DFT results

The (10-10) surface of Ti5Ta (P-62m) (17.4 Å film) was studied in hybrid DFT (HSE06), where its density of states within about 0.2 eV of the Fermi level equals 0.785 states/eV per atom.

Within r²SCAN+rVV10, Pr7BBr12 (R-3) is found to have a net moment without 4f moments of 2.07 μB per formula unit, a magnetisation without 4f moments of 0.037 T and a spin polarisation at Fermi level percent without 4f moments of 10.

Measurements on unstrained Pt3V (phase not stated) find an ordered moment of 1 μB (for V, 1.7 K, atomically ordered). Pt3V (Pm-3m) (biaxial ε∥ = +1%, (001) plane) was studied in LDA (VWN), where its density of states within about 0.2 eV of the Fermi level equals 1.100 states/eV per atom, its spin polarisation near the Fermi level equals 74.18 % and its largest spin moment on one atom equals 1.323 μB.

Pt2CdZn (Pmmm) was studied in DFT (LDA), where its lowest optical phonon at the zone centre (negative if imaginary) equals 84.34 cm⁻¹.

CoRb2Te2 (Ibam) was studied in r²SCAN+rVV10, where its electrons per atom (filled shells, Te 5p) equals 5.1 and its band centre from the valence band top (filled shells, Te 5p) equals -1.61 eV.

Within DFT (r2SCAN), Cu4Mo5O17 (P-1) is found to have an elastic constant (C44) of 38.7 GPa, an elastic constant (C55) of 31.1 GPa, an elastic constant (C66) of 39.2 GPa, an elastic constant (C14) of -3.4 GPa, an elastic constant (C15) of -3.9 GPa and an elastic constant (C16) of -6.1 GPa.

Hf3ZrNi4Ga2Bi2 (C2) was studied in SG4, where its hole mass (harmonic mean over directions) equals 0.568 m_e.

The Mg_Li defect in F5LiTi (C2/c) was studied in r²SCAN with HSE06 band edges (remark: further charges may be stable), where its emission width at 300 K (hole capture at charge 0) equals 0.83 eV.

C11H14N2O7S (P2_1) was studied in r²SCAN+rVV10, where its energy above hull equals 240 meV/atom, its cohesive energy equals 4.72 eV/atom and its density equals 1.69 g/cm³.

CsReF6 (R-3) was studied in r²SCAN and HSE06, where its strongest infrared line equals 599 cm-1, its strongest infrared line's intensity equals 946 km/mol, its total infrared intensity equals 1689 km/mol and its highest polar longitudinal frequency equals 664 cm-1.

BaSr2CrF8 (P-1) was studied in r²SCAN+U, where its electron mass (at 4° from [1−10]) equals 12 m_e and its electron mass (at 6° from the normal to the ab plane) equals 32 m_e.

BiGa2Sr (P2_1/m) was studied in r²SCAN+rVV10, where its interband ε2 (0.5 eV) equals 73, its interband ε2 (0.75 eV) equals 45, its interband ε2 (1 eV) equals 25, its interband ε2 (1.25 eV) equals 19, its interband ε2 (1.5 eV) equals 18 and its interband ε2 (2 eV) equals 21.